DFT results

formula; case; theory; remark; result
I4/mmm MoSi2(101) on P21/m V2O5(001); -; r²SCAN+rVV10 with HSE06 band edges; this method failed a lab check: a barrier's change between two metals on one substrate; "electron barrier 0.303 eV; hole barrier 2.53 eV"
amorphous Ta0.6Ti0.4O2.3/InGaAs2 stack; -; r²SCAN with hybrid band edges; "a learned potential made the glass; this method failed its lab check"; "electron barrier 1.822 eV; hole barrier 2.96 eV"
D03 LaMg3(100) deposited on chalcopyrite CaGeN2(001); -; r²SCAN+rVV10 with HSE06 band edges; this method failed a lab check: a barrier's change between two metals on one substrate; "electron barrier 1.62 eV; hole barrier 2.39 eV"
V3Rh on O-terminated diamond(001); -; r²SCAN with HSE06 band edges; this method failed its lab check; "electron barrier 2.99 eV; hole barrier 2.31 eV"
Zn(0001) on AlF3(01−12) (rhombohedral trifluoride structure); -; r²SCAN+rVV10 with HSE06 band edges; -; electron barrier 1.63 eV
orthorhombic Ag3Sn(100) deposited on hexagonal ScAl3C3(0001); -; r²SCAN+rVV10 with HSE06 band edges; this method failed a lab check: a barrier's change between two metals on one substrate; "electron barrier 0.737 eV; hole barrier -0.00695 eV"
CsCl-type TiRe(110) deposited on orthorhombic Ca2Ge(100); -; r²SCAN+rVV10 with HSE06 band edges; this method failed a lab check: a barrier's change between two metals on one substrate; "electron barrier 0.20 eV; hole barrier 0.50 eV"
NiSb/6H-SiC(0001) Schottky junction; -; r²SCAN with HSE06 band edges; this method failed its lab check; "electron barrier 0.90 eV; hole barrier 2.01 eV"
Fd-3m LaRu2(111) on P-4m2 HgCdTe2(001) [zincblende (100)]; -; r²SCAN+rVV10 with HSE06 band edges; this method failed a lab check: a barrier's change between two metals on one substrate; "electron barrier -0.42 eV; hole barrier 0.85 eV"
interfacial In on Ge lattice sites at the Al(001)/Ge(001) contact; 1.55×10¹⁴/cm²; HSE; "an idealized interface; the same calculation in r2SCAN failed its lab check"; "electron barrier 0.52 eV; hole barrier 0.23 eV"
H_i at the Au(001)/InP(001) interface; 1.43×10¹⁴/cm²; r²SCAN; "an idealized interface; this method failed its lab check on Si and Ge"; "electron barrier 0.29 eV; hole barrier 0.74 eV"
amorphous Al0.7Zr0.3O1.65/GaN stack; -; r²SCAN with hybrid band edges; "a learned potential made the glass; this method failed a lab check: barrier for electrons"; electron barrier 2.26 eV
TiH2 on ZnS(110); -; r²SCAN with HSE06 band edges; this method failed its lab check; "electron barrier 1.21 eV; hole barrier 2.15 eV"
face-centered cubic Al(100) deposited on monoclinic Ga2O3(100); -; r²SCAN+rVV10 with HSE06 band edges; this method failed a lab check: a barrier's change between two metals on one substrate; "electron barrier -0.0529 eV; hole barrier 4.22 eV"
tetragonal NbRu(110) deposited on tetragonal SrAu2O4(112); -; r²SCAN+rVV10 with HSE06 band edges; this method failed a lab check: a barrier's change between two metals on one substrate; "electron barrier 1.40 eV; hole barrier 1.73 eV"
hexagonal Zr5Ge3(10-10) deposited on cubic LiBr(100); -; r²SCAN+rVV10 with HSE06 band edges; this method failed a lab check: a barrier's change between two metals on one substrate; "electron barrier 1.42 eV; hole barrier 4.71 eV"
CaPb3/ZnO(10-10) Schottky junction; -; r²SCAN with HSE06 band edges; this method failed its lab check; "electron barrier -0.04 eV; hole barrier 2.54 eV"
cubic Fe(100) deposited on hexagonal BeO(11-20); -; r²SCAN+rVV10 with HSE06 band edges; this method failed a lab check: a barrier's change between two metals on one substrate; "electron barrier 4.52 eV; hole barrier 5.07 eV"
hexagonal Ti2AlC(0001) deposited on B3 AlSb(110); -; r²SCAN+rVV10 with HSE06 band edges; this method failed a lab check: a barrier's change between two metals on one substrate; "electron barrier 0.80 eV; hole barrier 0.75 eV"
ScSi/In2AsP(001) Schottky junction; -; r²SCAN with HSE06 band edges; "this method failed a lab check: a barrier's change between two contacts on one III–V crystal; this method failed a lab check: a barrier's change between two nitrides or other such compounds on Si or Ge"; "electron barrier -0.16 eV; hole barrier 0.91 eV"
VCoSi/ZnTe(001) Schottky junction; -; r²SCAN with HSE06 band edges; this method failed its lab check; "electron barrier 1.24 eV; hole barrier 0.72 eV"
A15 Cr3Si(110) deposited on cubic ZnS(110); -; r²SCAN+rVV10 with HSE06 band edges; this method failed a lab check: a barrier's change between two metals on one substrate; "electron barrier 1.21 eV; hole barrier 2.19 eV"
Cu/N-terminated diamond(100) Schottky junction; -; r²SCAN with HSE06 band edges; this method failed its lab check; "electron barrier 3.14 eV; hole barrier 2.15 eV"
orthorhombic Ti3B4(001) deposited on cubic ScAuSn(110); -; r²SCAN+rVV10 with HSE06 band edges; this method failed a lab check: a barrier's change between two metals on one substrate; "electron barrier 0.29 eV; hole barrier -0.14 eV"
ScSe/GaN(10-10) Schottky junction; -; r²SCAN with HSE06 band edges; this method failed its lab check; "electron barrier 0.78 eV; hole barrier 2.38 eV"
face-centered cubic Au(100) deposited on rhombohedral AgInO2(01-12); -; r²SCAN+rVV10 with HSE06 band edges; this method failed a lab check: a barrier's change between two metals on one substrate; "electron barrier 0.267 eV; hole barrier 1.35 eV"
hexagonal Hf(10-11) deposited on B3 AlSb(110); -; r²SCAN+rVV10 with HSE06 band edges; this method failed a lab check: a barrier's change between two metals on one substrate; "electron barrier 0.823 eV; hole barrier 0.731 eV"
α-FeSi2/InGaP2(110) Schottky junction; -; r²SCAN with HSE06 band edges; "this method failed a lab check: a barrier's change between two contacts on one III–V crystal; this method failed a lab check: a barrier's change between two nitrides or other such compounds on Si or Ge"; "electron barrier 0.93 eV; hole barrier 0.80 eV"
Tl(0001) on an YTaO4(−111) substrate; -; r²SCAN+rVV10 with HSE06 band edges; -; electron barrier 1.25 eV
orthorhombic CuSe2(010) deposited on rhombohedral Al2O3(01-12); -; r²SCAN+rVV10 with HSE06 band edges; this method failed a lab check: a barrier's change between two metals on one substrate; "electron barrier 5.43 eV; hole barrier 2.77 eV"
TiRh3/Si(111) Schottky junction; -; r²SCAN with HSE06 band edges; this method failed its lab check; "electron barrier 0.63 eV; hole barrier 0.49 eV"
tetragonal Nb3Si2(110) deposited on orthorhombic Ca3GeO(100); -; r²SCAN+rVV10 with HSE06 band edges; this method failed a lab check: a barrier's change between two metals on one substrate; "electron barrier 0.479 eV; hole barrier 0.131 eV"